Simulation summary

Formula & Symmetry & System & Theory & Lattice thermal conductivity in its best direction at 300 K by the Boltzmann equation in HSE06 [W/(m K)] & Mean lattice thermal conductivity with one isotope of each element at 300 K by the Boltzmann equation in HSE06 [W/(m K)] & Share of the heat-carrying phonons' scattering that is by four-phonon collisions at 300 K by the Boltzmann equation in HSE06 [%] & Free path beyond which half of the heat is carried at 300 K by the Boltzmann equation in HSE06 [nm] & Lattice thermal conductivity along a at 300 K by the Boltzmann equation in HSE06 [W/(m K)] & Lattice thermal conductivity along b at 300 K by the Boltzmann equation in HSE06 [W/(m K)] \\
\hline
orthorhombic Sr$_2$Sb$_2$O$_7$ & Imma, no. 74 & temperature: 300 & HSE06 & 4.42 & 3.65 & 16.2 & 20.7 & 3.39 & 4.42 \\